DFT results

K2NpBr4Cl2 in C2/m by r2SCAN+rVV10 -> nearest neighbours (Np–Cl) 2.59 Å, nearest neighbours (Np–Br) 2.76 Å, nearest neighbours (K–Cl) 3.12 Å
triclinic MnNi4Zn in P-1, triclinic by r2SCAN meta-GGA -> nearest neighbours (Ni–Ni) 2.42 Å, nearest neighbours (Mn–Ni) 2.44 Å, nearest neighbours (Zn–Zn) 2.48 Å
monoclinic SrAu3Si2 in C2/m, monoclinic by r2SCAN meta-GGA -> nearest neighbours (Si–Si) 2.38 Å, nearest neighbours (Au–Si) 2.43 Å, nearest neighbours (Sr–Au) 3.18 Å
triclinic KMoH2Cl8 in P-1, triclinic by r2SCAN+U+rVV10 -> nearest neighbours (H–Cl) 1.31 Å, nearest neighbours (Mo–Cl) 2.28 Å, nearest neighbours (K–Cl) 3.11 Å
LaRh6Ge4 in P-6m2 by r2SCAN meta-GGA -> nearest neighbours (Rh–Ge) 2.48 Å, nearest neighbours (La–Ge) 3.15 Å
CoSnSb in Pmn21 by r2SCAN meta-GGA -> nearest neighbours (Co–Sb) 2.52 Å, nearest neighbours (Co–Sn) 2.60 Å
trigonal CaNpTiO6 in P-31c, trigonal by r2SCAN+U -> nearest neighbours (Ti–O) 1.97 Å, nearest neighbours (Np–O) 2.06 Å, nearest neighbours (Ca–O) 2.40 Å
EuMgPb in Pnma by r2SCAN meta-GGA -> nearest neighbours (Mg–Pb) 2.96 Å, nearest neighbours (Eu–Pb) 3.38 Å